Computed values

We ran r2SCAN with the gap of VASP's r2SCAN, with independent particles on MnAl2Si (space group P42/mnm) (gap: own, wavelength: 365, period: 100, width: 30, height: 150) and found that its index of refraction of the film at 365 nm is 3.95 and its 365 nm k value of the film is 2.27.
When Co2GeAs (space group #14) (gap: HSE06, wavelength: 365, period: 100, width: 30, height: 150) is calculated with PBEsol, with independent particles, the index of refraction of the film at 365 nm is 3.46 and the 365 nm k value of the film is 2.18.